{"compound": "Ge1 Hf3 O8", "space_group": "I-42m", "method": "r²SCAN+rVV10", "net moment [μB per atom]": 0.0}
{"compound": "intermetallic La8Co2Ag3", "space_group": "C2/m", "method": "r2SCAN", "net moment [μB per atom]": 0.0}
{"compound": "Cu5 Mo3 O30 Sr10 W2", "space_group": "P-1", "method": "r²SCAN+U", "net moment [μB per atom]": 0.0}
{"compound": "thallium cobalt bromide Tl3CoBr5", "space_group": "I4/mcm", "method": "r²SCAN+U+rVV10", "net moment [μB per atom]": 0.0}